DFT results

Task: estimate the HSE06 result for W3NbC4 (Amm2).
Answer: volume of the unit cell (16 atoms) 168.6 Å³ and volume per atom 10.54 Å³

Q: What does PBEsol give for NbCu (R-3m)?
A: The volume of the unit cell (hexagonal axes) is 90.07 Å³, the number of atoms in the cell is 6 and the volume per atom is 15.01 Å³.

Q: What does LDA give for NaZn₂AlSeS₃ (Cm)?
A: The volume of the unit cell is 334.7 Å³ and the number of atoms in the cell is 16.

Q: What does r2SCAN give for Zr₃TiTa₄Si₄ (Amm2)?
A: The volume of the unit cell is 426.7 Å³ and the number of formula units Z is 2.

Task: estimate the PET-MAD-S 1.6 (machine-learned potential) result for SrNi2As2 (I4/mmm).
Answer: volume of the unit cell 180.7 Å³ and number of formula units Z 2

Q: What does r2SCAN give for La₃Ni₂B₂N₃ (I4/mmm)?
A: The volume of the unit cell is 281.2 Å³ and the number of atoms in the cell is 20.

Task: estimate the r2SCAN result for AgScS2 (P-3m1).
Answer: volume of the unit cell (Z = 1) 77.12 Å³

Q: What does HSE06 give for LaAlSe₂ (Pmn2₁)?
A: The volume of the unit cell is 193.8 Å³ and the number of formula units Z is 2.

Task: estimate the r2SCAN result for TaCu₃ (P4/mmm).
Answer: volume of the unit cell (4 atoms) 52.71 Å³

Q: What does rev-vdW-DF2 give for K₂TaSBr₅ (I4mm)?
A: The volume of the unit cell is 549.8 Å³ and the number of atoms in the cell is 18.

Task: estimate the PET-MAD-S 1.6 (machine-learned potential) result for GaBSb2 (R3m).
Answer: volume of the unit cell (hexagonal axes) 277.6 Å³ and number of formula units Z 3

Task: estimate the r2SCAN result for RbF·H₂O (Pmma).
Answer: volume of the unit cell (10 atoms) 145.6 Å³